monoclinic BaSi₇N₁₀ in Pc, CB electrons
functional: r2SCAN with spin–orbit coupling
thermoelectric power at 600 K and a carrier density of 1e+18 cm⁻³: -561 μV/K
thermoelectric power at 600 K and a carrier density of 1e+19 cm⁻³: -364 μV/K
thermoelectric power at 600 K and a carrier density of 1e+20 cm⁻³: -175 μV/K
thermoelectric power at 600 K and a carrier density of 1e+21 cm⁻³: -44 μV/K

tetragonal Cs₃CdH₅ in I4/mcm, CB electrons
functional: r2SCAN with spin–orbit coupling
thermoelectric power at 600 K and a carrier density of 1e+18 cm⁻³: -659 μV/K
thermoelectric power at 600 K and a carrier density of 1e+19 cm⁻³: -461 μV/K
thermoelectric power at 600 K and a carrier density of 1e+20 cm⁻³: -266 μV/K
thermoelectric power at 600 K and a carrier density of 1e+21 cm⁻³: -97 μV/K

TiFeRhAl in F-43m, electrons
functional: HSE06 with spin–orbit coupling
thermoelectric power at 600 K and a carrier density of 1e+18 cm⁻³: -779 μV/K
thermoelectric power at 600 K and a carrier density of 1e+19 cm⁻³: -581 μV/K
thermoelectric power at 600 K and a carrier density of 1e+20 cm⁻³: -383 μV/K
thermoelectric power at 600 K and a carrier density of 1e+21 cm⁻³: -190 μV/K

hexagonal praseodymium(III) bromide (PrBr₃) in P6₃/m, CB electrons
functional: HSE06
thermoelectric power at 600 K and a carrier density of 1e+18 cm⁻³: -623 μV/K
thermoelectric power at 600 K and a carrier density of 1e+19 cm⁻³: -426 μV/K
thermoelectric power at 600 K and a carrier density of 1e+20 cm⁻³: -241 μV/K
thermoelectric power at 600 K and a carrier density of 1e+21 cm⁻³: -125 μV/K

double perovskite Ba₂MgUO₆, CB electrons
functional: r2SCAN with spin–orbit coupling
remark: The undoped crystal's own electrons and holes change the coefficient by 10 μV/K or more up to 10¹⁸ per cm³ at 900 K, and the second set's often at heavier doping and lower temperature too. Those values hang on the gap, and on giving electrons and holes the same relaxation time. r2SCAN usually makes a gap too narrow. HSE06 gives these bands a gap of 3.63 eV; The electrons are so heavy that they may hop rather than move in bands, which the calculation assumes
thermoelectric power at 600 K and a carrier density of 1e+18 cm⁻³: -820 μV/K
thermoelectric power at 600 K and a carrier density of 1e+19 cm⁻³: -621 μV/K
thermoelectric power at 600 K and a carrier density of 1e+20 cm⁻³: -422 μV/K

paraelectric LiNbO3 in R-3c, holes
functional: HSE06 with spin–orbit coupling
thermoelectric power at 600 K and a carrier density of 1e+18 cm⁻³: 835 μV/K
thermoelectric power at 600 K and a carrier density of 1e+19 cm⁻³: 637 μV/K
thermoelectric power at 600 K and a carrier density of 1e+20 cm⁻³: 439 μV/K
thermoelectric power at 600 K and a carrier density of 1e+21 cm⁻³: 248 μV/K

3R-copper scandium oxide, CB electrons
functional: r2SCAN with spin–orbit coupling
thermoelectric power at 600 K and a carrier density of 1e+18 cm⁻³: -685 μV/K
thermoelectric power at 600 K and a carrier density of 1e+19 cm⁻³: -487 μV/K
thermoelectric power at 600 K and a carrier density of 1e+20 cm⁻³: -293 μV/K
thermoelectric power at 600 K and a carrier density of 1e+21 cm⁻³: -130 μV/K

rhombohedral zinc phosphorus triselenide (Zn₂P₂Se₆) in R-3, p-type transport
functional: HSE06 with spin–orbit coupling
thermoelectric power at 600 K and a carrier density of 1e+18 cm⁻³: 662 μV/K
thermoelectric power at 600 K and a carrier density of 1e+19 cm⁻³: 464 μV/K
thermoelectric power at 600 K and a carrier density of 1e+20 cm⁻³: 267 μV/K
thermoelectric power at 600 K and a carrier density of 1e+21 cm⁻³: 91 μV/K

rhombohedral Ba₂CuO₂Cl in R-3m, p-type transport
functional: r2SCAN with spin–orbit coupling
remark: The holes are so heavy that they may hop rather than move in bands, which the calculation assumes
thermoelectric power at 600 K and a carrier density of 1e+18 cm⁻³: 868 μV/K
thermoelectric power at 600 K and a carrier density of 1e+19 cm⁻³: 669 μV/K
thermoelectric power at 600 K and a carrier density of 1e+20 cm⁻³: 471 μV/K
thermoelectric power at 600 K and a carrier density of 1e+21 cm⁻³: 270 μV/K

tetragonal ordered AgGa₀.₅Al₀.₅O₂ in I-4, CB electrons
functional: r2SCAN with spin–orbit coupling
remark: The undoped crystal's own electrons and holes change the coefficient by 10 μV/K or more up to 10¹⁸ per cm³ at 900 K, and the second set's often at heavier doping and lower temperature too. Those values hang on the gap, and on giving electrons and holes the same relaxation time. r2SCAN usually makes a gap too narrow. HSE06 gives these bands a gap of 1.95 eV
thermoelectric power at 600 K and a carrier density of 1e+18 cm⁻³: -431 μV/K
thermoelectric power at 600 K and a carrier density of 1e+19 cm⁻³: -240 μV/K
thermoelectric power at 600 K and a carrier density of 1e+20 cm⁻³: -86 μV/K

Ag2SiTe3 in Cmc21, electrons
functional: HSE06 with spin–orbit coupling
thermoelectric power at 600 K and a carrier density of 1e+18 cm⁻³: -590 μV/K
thermoelectric power at 600 K and a carrier density of 1e+19 cm⁻³: -397 μV/K
thermoelectric power at 600 K and a carrier density of 1e+20 cm⁻³: -226 μV/K
thermoelectric power at 600 K and a carrier density of 1e+21 cm⁻³: -84 μV/K

diindium pentatelluride(I) in Cc, CB electrons
functional: HSE06 with spin–orbit coupling
thermoelectric power at 600 K and a carrier density of 1e+18 cm⁻³: -524 μV/K
thermoelectric power at 600 K and a carrier density of 1e+19 cm⁻³: -329 μV/K
thermoelectric power at 600 K and a carrier density of 1e+20 cm⁻³: -154 μV/K
thermoelectric power at 600 K and a carrier density of 1e+21 cm⁻³: -44 μV/K